Calculations on Ta(110) [Im-3m] on LaGa2(0001) [P6/mmm] with r²SCAN+rVV10 yield a work of separation per unit area of 3.53 J/m2, a shortest distance across the interface of 2.66 angstrom and a Φ(film) − Φ(substrate) of 0.58 eV. Calculations on Ni3C(01-12) [R-3c] on TaB2(10-11) [P6/mmm] with r²SCAN+rVV10 yield a work of separation per unit area of 4.13 J/m2, a shortest distance across the interface of 1.95 angstrom and a Φ(film) − Φ(substrate) of 0.13 eV. Calculations on Bi2Te3(0001) [R-3m] on SrZn2As2(0001) [P-3m1] with r²SCAN+rVV10 yield a work of separation per unit area of 0.46 J/m2 and a shortest distance across the interface of 2.87 angstrom. With r²SCAN+rVV10, we obtain for Pa-3 MgTe2(110) on P-4m2 Ga2AsP(100) [zincblende (110)] a work of separation per unit area of 0.589 J/m2, a shortest distance across the interface of 2.69 angstrom and a potential step due to the interface dipole of -0.379 eV. Calculations on CaSe(100) [Fm-3m] on MoSe2(0001) [P6_3/mmc] with r²SCAN+rVV10 yield a work of separation per unit area of 0.337 J/m2, a shortest distance across the interface of 3.61 angstrom and a potential step due to the interface dipole of -0.173 eV. Calculations on WS2(0001) [P6_3/mmc] on AlInN2(010) [Pmc2_1] [wurtzite (10-10)] with r²SCAN+rVV10 yield a work of separation per unit area of 0.649 J/m2, a shortest distance across the interface of 2.83 angstrom and a potential step due to the interface dipole of -0.321 eV. Calculations on InPO4(011) [Cmcm] on Sr4As2O(001) [I4/mmm] with r²SCAN+rVV10 yield a work of separation per unit area of 1.33 J/m2 and a shortest distance across the interface of 2.29 angstrom. With r²SCAN+rVV10, we obtain for Pm-3m TaIr3(111) on P63/mmc Ti2InN(0001) a work of separation per unit area of 5.74 J/m2, a shortest distance across the interface of 2.46 angstrom and a Φ(film) − Φ(substrate) of 0.66 eV. Calculations on the Ag(111)–WO3(001) interface with r²SCAN+rVV10 (remark: this method failed a lab check: a work of adhesion's change between two substrates) yield an interface separation energy of 0.660 J/m2, a Wad (capped at 2γ_metal) of 0.661 J/m2 and a θc of 118 °. With r²SCAN+rVV10, we obtain for PtO2(100) [Pnnm] on MgWO4(010) [P2/c] a work of separation per unit area of 0.89 J/m2, a shortest distance across the interface of 2.01 angstrom and a potential step due to the interface dipole of 1.54 eV. Calculations on Pm-3n W(111) on R-3m PdCoO2(0001) with r²SCAN+rVV10 yield a work of separation per unit area of 6.07 J/m2, a shortest distance across the interface of 2.50 angstrom and a Φ(film) − Φ(substrate) of -0.13 eV. Calculations on CuInSe2(110) [I-42d] on AlAs(110) [F-43m] with r²SCAN+rVV10 yield a work of separation per unit interface area of 1.52 J/m2, a minimum film–substrate interatomic distance of 2.34 angstrom and an interface dipole barrier of 0.01 eV. Calculations on Im-3m Nb(100) on Pbca HfO2(010) with r²SCAN+rVV10 (remark: this method failed a lab check: work of separation) yield a work of separation per unit area of 2.66 J/m2. With r²SCAN+rVV10, we obtain for LaMg3(111) [Fm-3m] on Ta2C(0001) [P-3m1] a work of separation per unit area of 2.95 J/m2, a shortest distance across the interface of 2.89 angstrom and a Φ(film) − Φ(substrate) of -1.38 eV. Calculations on Mo3Si(111) [Pm-3n] on Bi2Se3(0001) [R-3m] with r²SCAN+rVV10 (remark: this method failed a lab check: work of separation) yield a work of separation per unit area of 2.27 J/m2. Calculations on Ag(100) [Fm-3m] on ZnAl2Te4(100) [I-4], coincidence cell 2 with r²SCAN+rVV10 (remark: this method failed a lab check: work of separation) yield a work of separation per unit area of 0.763 J/m2. With r²SCAN+rVV10, we obtain for Ag(100) [Fm-3m] on Li3NbO4(100) [I-43m] (remark: this method failed a lab check: work of separation) a work of separation per unit area of 0.74 J/m2. With r²SCAN+rVV10, we obtain for Ca2Ge(011) [Pnma] on AlSb(110) [F-43m] a work of separation per unit area of 1.49 J/m2, a shortest distance across the interface of 2.55 angstrom and a potential step due to the interface dipole of -2.16 eV. With r²SCAN+rVV10, we obtain for Ru(0001) on MgCO3(10−14) (calcite structure) (remark: this method failed a lab check: a work of adhesion's change between two substrates) an interface separation energy of 0.670 J/m2, a Wad (capped at 2γ_metal) of 0.670 J/m2 and a θc of 142 °. With r²SCAN+rVV10, we obtain for Fm-3m TiN(100) on I4/mmm Sr2TiO4(001) (remark: this method failed a lab check: work of separation) a work of separation per unit area of 0.887 J/m2. Calculations on Li2S(111) [Fm-3m] on HfO2(111) [Fm-3m] with r²SCAN+rVV10 yield a work of separation per unit area of 0.428 J/m2, a shortest distance across the interface of 1.91 angstrom and a potential step due to the interface dipole of -0.160 eV. Calculations on Nb21S8(110) [I4/m] on Pd(111) [Fm-3m] with r²SCAN+rVV10 yield a work of separation per unit area of 4.68 J/m2, a shortest distance across the interface of 2.38 angstrom and a Φ(film) − Φ(substrate) of -1.77 eV. Calculations on Pt(100) [Fm-3m] on PbBi2S4(001) [Pnma] with r²SCAN+rVV10 (remark: this method failed a lab check: work of separation) yield a work of separation per unit area of 2.27 J/m2. With r²SCAN+rVV10, we obtain for Ni3Ge(100) [Pm-3m] on W(100) [Pm-3n] a work of separation per unit area of 6.46 J/m2, a shortest distance across the interface of 2.40 angstrom and a Φ(film) − Φ(substrate) of -0.0996 eV.